Calculated properties

Zn2Ge2PAs3 [Fmm2, no. 42] by DFT-PBEsol -> unit cell volume (32 atoms) 695.2 Å³
NiAs-type MnSe by hybrid DFT (HSE06) -> cell volume 81.00 Å³, number of formula units Z 2
WMo3Se8 [Pmm2, no. 25] by GFN1-xTB (tight binding) (remark: doubtful: it relaxed to a cell whose proportions differ from the given one's by over 8%) -> unit cell volume 236.9 Å³, number of formula units Z 1
Cu8As2P [Immm, no. 71] by DFT (r2SCAN) -> unit-cell volume 291.1 Å³, number of formula units Z 2, volume per atom 13.23 Å³
Ti3TaAl2N2 [P3m1] by PET-OMat-S (machine-learned potential) -> volume of the unit cell 107.9 Å³, number of atoms in the cell 8
CdHgTe2 [P3m1, no. 156] by DFT (r2SCAN) -> unit cell volume 141.8 Å³, number of formula units Z 1, volume per atom 35.45 Å³
ordered Sn0.5Ge0.25Si0.25 [P-4m2, no. 115] by DFT-PBE -> conventional cell volume (4 atoms) 115.7 Å³
SrO2 [I4/mmm, no. 139] by PET-MAD-S 1.6 (machine-learned potential) -> unit cell volume 83.80 Å³, number of formula units Z 2
La2NiP2 [I4/mmm, no. 139] by DFT-PBEsol -> unit cell volume 236.7 Å³, number of atoms in the cell 10, volume per atom 23.67 Å³
Li2AgSb [Cmcm, no. 63] by DFT (r2SCAN) -> cell volume 331.6 Å³, number of formula units Z 4
InTe3 [R3m, no. 160] by AM05 -> unit cell volume (hexagonal axes) 363.4 Å³, number of atoms in the cell 12
AlCr2TiN4 [P3m1, no. 156] by DFT (r2SCAN) -> cell volume V 155.5 Å³, number of atoms in the cell 16, volume per atom 9.720 Å³
Ba2AgLiTe2F2 [P-4m2] by hybrid DFT (HSE06) -> unit cell volume (8 atoms) 199.8 Å³
Mn2AlB2 MAB phase [Cmmm] by DFT-PBEsol -> volume of the unit cell 88.33 Å³, number of atoms in the cell 10
Sc3Pt2 [P-3m1, no. 164] by DFT (r2SCAN) -> unit cell volume 101.4 Å³, number of atoms in the cell 5
ScOI [C2/m, no. 12] by PET-MAD-S 1.6+D3(BJ) (machine-learned potential) -> unit-cell volume (Z = 8) 530.3 Å³, volume per atom 22.10 Å³